DFT results

- Tl2SeF in P4/nmm: r2SCAN+rVV10 energy above the hull (EAH) 63 meV/atom, cohesive energy per atom 3.14 eV per atom, density of states at the Fermi energy 0.15 per eV per atom, bare Sommerfeld coefficient 1.44 mJ/(mol K²), mass density 8.02 g/cm³, formation energy with SOC -1.007 eV per atom
- Bi2AgPtBa in P4/nmm: r2SCAN+rVV10 energy above the hull (EAH) 0.0 meV/atom, cohesive energy per atom 3.95 eV per atom, density of states at the Fermi energy 0.27 per eV per atom, bare Sommerfeld coefficient 3.20 mJ/(mol K²), mass density 10.45 g/cm³, formation energy with SOC -0.580 eV per atom
- Au3Cu8Hf in R3m: r2SCAN energy above the hull (EAH) 57 meV/atom, cohesive energy per atom 4.09 eV per atom, density of states at the Fermi energy 0.33 per eV per atom, bare Sommerfeld coefficient 9.4 mJ/(mol K²), mass density 12.99 g/cm³, formation energy with SOC -0.118 eV per atom
- Sn12Pt11Sr6 in Ibam: r2SCAN energy above the hull (EAH) 0.0 meV/atom, cohesive energy per atom 4.73 eV per atom, density of states at the Fermi energy 0.41 per eV per atom, bare Sommerfeld coefficient 28.1 mJ/(mol K²), mass density 9.97 g/cm³, formation energy with SOC -0.830 eV per atom
- La2VRh3As4 in P-4m2: r2SCAN energy above the hull (EAH) 41 meV/atom, cohesive energy per atom 5.08 eV per atom, density of states at the Fermi energy 0.39 per eV per atom, bare Sommerfeld coefficient 9.1 mJ/(mol K²), mass density 8.21 g/cm³
- Sc4HfAg in P4/mmm: r2SCAN energy above the hull (EAH) 81 meV/atom, cohesive energy per atom 4.24 eV per atom, density of states at the Fermi energy 1.22 per eV per atom, bare Sommerfeld coefficient 17.28 mJ/(mol K²), mass density 5.65 g/cm³, formation energy with SOC -0.022 eV per atom
- AuNi2Sc8 in C2/m: r2SCAN energy above the hull (EAH) 97 meV/atom, cohesive energy per atom 4.37 eV per atom, density of states at the Fermi energy 0.77 per eV per atom, bare Sommerfeld coefficient 19.9 mJ/(mol K²), mass density 4.89 g/cm³, formation energy with SOC -0.293 eV per atom
- Ga3PtMg4 in Pmm2: r2SCAN energy above the hull (EAH) 72 meV/atom, cohesive energy per atom 3.00 eV per atom, density of states at the Fermi energy 0.31 per eV per atom, bare Sommerfeld coefficient 5.76 mJ/(mol K²), mass density 5.66 g/cm³, formation energy with SOC -0.361 eV per atom
- Rh3ScLa2Ge4 in P-4m2: r2SCAN energy above the hull (EAH) 90 meV/atom, cohesive energy per atom 5.28 eV per atom, density of states at the Fermi energy 0.55 per eV per atom, bare Sommerfeld coefficient 13.0 mJ/(mol K²), mass density 7.75 g/cm³
- GaCuIrFe in F-43m: r2SCAN energy above the hull (EAH) 77 meV/atom, cohesive energy per atom 4.82 eV per atom, density of states at the Fermi energy 0.50 per eV per atom, bare Sommerfeld coefficient 4.72 mJ/(mol K²), mass density 12.06 g/cm³, formation energy with SOC -0.186 eV per atom
- Np2CaLiO8 in C2/m: r2SCAN energy above the hull (EAH) 64 meV/atom, cohesive energy per atom 5.80 eV per atom, density of states at the Fermi energy 0.55 per eV per atom, bare Sommerfeld coefficient 15.7 mJ/(mol K²), mass density 6.55 g/cm³, formation energy with SOC -2.916 eV per atom
- TiAgAl6 in P-6m2: r2SCAN energy above the hull (EAH) 114 meV/atom, cohesive energy per atom 3.76 eV per atom, density of states at the Fermi energy 0.38 per eV per atom, bare Sommerfeld coefficient 7.28 mJ/(mol K²), mass density 4.06 g/cm³
- Al2Ga4Sr3 in C2/m: r2SCAN energy above the hull (EAH) 39 meV/atom, cohesive energy per atom 3.13 eV per atom, density of states at the Fermi energy 0.36 per eV per atom, bare Sommerfeld coefficient 7.74 mJ/(mol K²), mass density 4.41 g/cm³
- YbKP3O9 in P-6c2: r2SCAN energy above the hull (EAH) 59 meV/atom, cohesive energy per atom 5.35 eV per atom, density of states at the Fermi energy 0.20 per eV per atom, bare Sommerfeld coefficient 6.7 mJ/(mol K²), mass density 3.52 g/cm³, formation energy with SOC -2.584 eV per atom
- Sc3PtC in Pm-3m: r2SCAN energy above the hull (EAH) 85 meV/atom, cohesive energy per atom 5.88 eV per atom, density of states at the Fermi energy 0.81 per eV per atom, bare Sommerfeld coefficient 9.50 mJ/(mol K²), mass density 6.54 g/cm³, formation energy with SOC -0.809 eV per atom
- PtW in Amm2: r2SCAN energy above the hull (EAH) 79 meV/atom, cohesive energy per atom 7.01 eV per atom, density of states at the Fermi energy 0.58 per eV per atom, bare Sommerfeld coefficient 2.72 mJ/(mol K²), mass density 20.5 g/cm³, formation energy with SOC -0.162 eV per atom